Calculated properties

Calculations on Cd2HgTe3 [I-4m2] with PET-OMat-S (machine-learned potential) yield a volume of the conventional unit cell of 439.0 Å³ and a number of formula units Z of 2.
Calculations on Ge2NiPd3Si2 [Pm] with GGA-PBEsol yield a conventional cell volume (Z = 1) of 116.3 Å³ and a volume per atom of 14.53 Å³.
Calculations on AlInN2 [P3m1] with LDA yield a cell volume of 101.1 Å³ and a number of atoms in the cell of 8.
With r²SCAN+D3(BJ)-ATM, we obtain for CaF6Ti [R-3m] a cell volume V (hexagonal axes, Z = 3) of 286.0 Å³.
Calculations on KNaO6SiU [P42/m] with r²SCAN yield a volume of the unit cell of 288.2 Å³ and a number of atoms in the cell of 20.
With r²SCAN+U, we obtain for FeIrO7Y2 [Imma] a volume of the unit cell (44 atoms) of 522.3 Å³.
With r²SCAN, we obtain for Tm2O3 [Ia-3] a unit cell volume (80 atoms) of 1120 Å³.
With GFN1-xTB (tight binding), we obtain for hcp Ag [P63/mmc] a unit cell volume (2 atoms) of 37.86 Å³.
Calculations on Ni2PdSn4 [C2/m] with r²SCAN+rVV10 yield a unit cell volume (14 atoms) of 263.6 Å³.
With r²SCAN, we obtain for Bi6IrO12 [R-3] a cell volume (hexagonal axes, 57 atoms) of 864.1 Å³ and a volume per atom of 15.16 Å³.
With rev-vdW-DF2, we obtain for CuO4Sn3 [P4mm] a unit cell volume of 134.1 Å³ and a number of atoms in the cell of 8.
With HISS, we obtain for AgGeSb [P63mc] (remark: doubtful: it relaxed to a cell whose proportions differ from the given one's by over 8%) a cell volume of 143.9 Å³, a number of atoms in the cell of 6 and a volume per atom of 23.98 Å³.